First-principles data

When HfZrAg$_{2}$ in P4mm, #99 is calculated with r²SCAN, the energy above hull is 0.0 meV/atom, the cohesive energy is 4.56 eV/atom, the states at Fermi level is 0.54 per eV per atom, the unenhanced Sommerfeld coefficient is 5.08 mJ/(mol K²), the density is 10.25 g/cm³ and the formation energy with spin-orbit coupling is -0.119 eV/atom. We ran r²SCAN on CaIr$_{3}$Ga$_{4}$ in P4/mmm, #123 and found that its energy above hull is 72 meV/atom, its cohesive energy is 4.89 eV/atom, its states at Fermi level is 0.44 per eV per atom, its unenhanced Sommerfeld coefficient is 8.24 mJ/(mol K²), its density is 10.41 g/cm³ and its formation energy with spin-orbit coupling is -0.522 eV/atom. We ran r²SCAN on Dy$_{5}$Ge$_{3}$B in P6$_{3}$/mcm, #193 and found that its energy above hull is 152 meV/atom, its states at Fermi level is 0.76 per eV per atom, its unenhanced Sommerfeld coefficient is 16.20 mJ/(mol K²) and its density is 8.50 g/cm³. We ran r²SCAN on CuAgSn in F$\bar{4}$3m, #216 and found that its energy above hull is 86 meV/atom, its cohesive energy is 3.26 eV/atom, its states at Fermi level is 0.34 per eV per atom, its unenhanced Sommerfeld coefficient is 2.43 mJ/(mol K²), its density is 8.39 g/cm³ and its formation energy with spin-orbit coupling is 0.088 eV/atom. We ran r²SCAN on La$_{2}$CuGaAl$_{6}$ in P4mm, #99 and found that its energy above hull is 0.0 meV/atom, its cohesive energy is 4.11 eV/atom, its states at Fermi level is 0.28 per eV per atom, its unenhanced Sommerfeld coefficient is 6.6 mJ/(mol K²) and its density is 4.73 g/cm³. When Cu$_{5}$ZnSb in P4/mmm, #123 is calculated with r²SCAN, the energy above hull is 92 meV/atom, the cohesive energy is 3.31 eV/atom, the states at Fermi level is 0.34 per eV per atom, the unenhanced Sommerfeld coefficient is 5.67 mJ/(mol K²), the density is 8.44 g/cm³ and the formation energy with spin-orbit coupling is 0.050 eV/atom. We ran r²SCAN on Mg$_{3}$Pt$_{2}$Au in P4/mmm, #123 and found that its energy above hull is 9 meV/atom, its cohesive energy is 4.12 eV/atom, its states at Fermi level is 0.25 per eV per atom, its unenhanced Sommerfeld coefficient is 3.48 mJ/(mol K²), its density is 11.34 g/cm³ and its formation energy with spin-orbit coupling is -0.777 eV/atom. When NiPtSn in P2$_{1}$/m, #11 is calculated with r²SCAN, the energy above hull is 108 meV/atom, the cohesive energy is 4.83 eV/atom, the states at Fermi level is 0.53 per eV per atom, the unenhanced Sommerfeld coefficient is 3.78 mJ/(mol K²), the density is 13.21 g/cm³ and the formation energy with spin-orbit coupling is -0.271 eV/atom. When CrCuGa$_{2}$ in P4/mmm, #123 is calculated with r²SCAN, the energy above hull is 49 meV/atom, the cohesive energy is 3.34 eV/atom, the states at Fermi level is 0.33 per eV per atom, the unenhanced Sommerfeld coefficient is 3.16 mJ/(mol K²) and the density is 7.69 g/cm³. When CaAu$_{6}$Al$_{4}$ in P$\bar{6}$m2, #187 is calculated with r²SCAN, the energy above hull is 47 meV/atom, the cohesive energy is 3.87 eV/atom, the states at Fermi level is 0.31 per eV per atom, the unenhanced Sommerfeld coefficient is 7.9 mJ/(mol K²), the density is 11.06 g/cm³ and the formation energy with spin-orbit coupling is -0.521 eV/atom. We ran r²SCAN on Ca2LaRh in Cmcm and found that its energy above hull is 0.0 meV/atom, its cohesive energy is 3.79 eV/atom, its states at Fermi level is 0.49 per eV per atom, its unenhanced Sommerfeld coefficient is 4.64 mJ/(mol K²) and its density is 4.18 g/cm³. We ran r²SCAN on Cu$_{3}$Zn$_{2}$Si in P6$_{3}$/mmc, #194 and found that its energy above hull is 77 meV/atom, its cohesive energy is 3.24 eV/atom, its states at Fermi level is 0.21 per eV per atom, its unenhanced Sommerfeld coefficient is 3.00 mJ/(mol K²) and its density is 7.56 g/cm³. We ran r²SCAN on SrCaGa$_{2}$Al$_{2}$ in P$\bar{3}$m1, #164 and found that its energy above hull is 31 meV/atom, its cohesive energy is 3.24 eV/atom, its states at Fermi level is 0.29 per eV per atom, its unenhanced Sommerfeld coefficient is 4.08 mJ/(mol K²) and its density is 3.54 g/cm³. We ran r²SCAN on Ni$_{13}$As$_{2}$ in P$\bar{1}$, #2 and found that its energy above hull is 73 meV/atom, its cohesive energy is 4.44 eV/atom, its states at Fermi level is 1.12 per eV per atom, its unenhanced Sommerfeld coefficient is 39.8 mJ/(mol K²) and its density is 9.21 g/cm³. We ran r²SCAN on SrZn$_{2}$AlSn in I4mm, #107 and found that its energy above hull is 39 meV/atom, its cohesive energy is 2.67 eV/atom, its states at Fermi level is 0.24 per eV per atom, its unenhanced Sommerfeld coefficient is 2.80 mJ/(mol K²), its density is 5.37 g/cm³ and its formation energy with spin-orbit coupling is -0.354 eV/atom. When SrCmN$_{2}$ in R$\bar{3}$m, #166 is calculated with r²SCAN, the energy above hull is 25 meV/atom, the cohesive energy is 4.89 eV/atom, the states at Fermi level is 0.48 per eV per atom, the unenhanced Sommerfeld coefficient is 1.35 ×10⁻⁴ k_B/K per atom, the density is 9.00 g/cm³ and the net moment is 6 μB per formula unit.